We ran DFT (r2SCAN) on AlFeMnSi (I-4m2, tetragonal) and found that its net moment per formula unit is 0.00 μB. When ZrAgBr6 (C2/m, monoclinic) is calculated with r2SCAN+rVV10, the net moment per formula unit is 0.00 μB. We ran PBE+D3(BJ) on NiClBr (R3m, rhombohedral) (remark: other calculations of this phase find no net moment) and found that its net moment per formula unit is 2.00 μB. When Cs2SrFeO6 (Fm-3m) is calculated with DFT (r2SCAN) (remark: not the ground state; doubtful), the net moment per formula unit is 0.00 μB.